formula, symmetry, method, calculated lowest direct bandgap [eV]
hexagonal strontium tin oxide SrSn₃O₄, #190, DFT-HSE06, 2.35
monoclinic cesium sodium actinium iodide Cs₂NaAcI₆, #14, DFT-HSE06, 4.95
monoclinic scandium aluminum selenide ScAlSe₃, #12, DFT-HSE06, 1.97
KGd(SeO4)2, P-3m1, DFT-r2SCAN, 4.68